{"formula": "MoTa2", "sg": "I4/mmm, no. 139", "xc": "RPBE", "remark": "+1.00 eV on another face", "C adsorption energy (RPBE) [eV]": 0.26}
{"formula": "V4Cr5", "sg": "I4/mmm", "case": "(001) surface", "xc": "RPBE", "C adsorption energy (RPBE) [eV]": -0.29, "O adsorption energy (RPBE) [eV]": -2.23, "ΔE_C* − ΔE_O* (RPBE) [eV]": 1.94}